GaVO3 (P63/mmc); DFT-HSE06; max. abs. magnetic moment per V atom (within atomic spheres): 1.62 μ_B
Ta7Se12 (No. 12); DFT-HSE06; max. abs. magnetic moment per Ta atom (within atomic spheres): 0.69 μ_B
BiAlRhO6 (No. 163); DFT-HSE06; max. abs. magnetic moment per Rh atom (within atomic spheres): 0.57 μ_B
columbite-type nickel(II) metavanadate; DFT-HSE06; max. abs. magnetic moment per Ni atom (within atomic spheres): 1.69 μ_B
CsHgNiCl6 (No. 5); DFT-HSE06; max. abs. magnetic moment per Ni atom (within atomic spheres): 1.64 μ_B; max. abs. magnetic moment per Cl atom (within atomic spheres): 0.16 μ_B; max. abs. magnetic moment per Hg atom (within atomic spheres): 0.12 μ_B
BiCoFeO5 (No. 55); DFT-HSE06; max. abs. magnetic moment per Fe atom (within atomic spheres): 3.79 μ_B; max. abs. magnetic moment per O atom (within atomic spheres): 0.19 μ_B
Ga4Cr2O9 (P-3c1); DFT-HSE06; max. abs. magnetic moment per Cr atom (within atomic spheres): 2.44 μ_B
CsLiNbCl6 (No. 163); DFT-HSE06; max. abs. magnetic moment per Nb atom (within atomic spheres): 0.65 μ_B
Rb3Na2RhF9 (No. 164); DFT-HSE06; max. abs. magnetic moment per Rh atom (within atomic spheres): 0.62 μ_B
K3NiO2 (No. 136); DFT-HSE06; max. abs. magnetic moment per Ni atom (within atomic spheres): 0.90 μ_B
SrCaCu(PO4)2 (No. 2); DFT-HSE06; max. abs. magnetic moment per Cu atom (within atomic spheres): 0.77 μ_B
BaMnV2O8 (C2/m); DFT-HSE06; max. abs. magnetic moment per Mn atom (within atomic spheres): 2.57 μ_B